Formula	Symmetry	Method	Abbe value	Zero-frequency birefringence at the independent-particle level	Spread in the absorption edge across light polarizations [eV]	n(0) (IPA)	Independent-particle electronic dielectric constant	Theoretical maximum solar cell efficiency for a film 50 nm thick [%]
YSc3O6	P21/m	an independent-particle absorption spectrum (r2SCAN, shifted to HSE06's gap)	38.9	0.067	0.41	2.04	4.17	0.0